First-principles data

| compound | symmetry | theory | energy of formation [eV/atom] |
|---|---|---|---|
| InTi3N3 | P4/mmm, tetragonal | r2SCAN | -1.5 |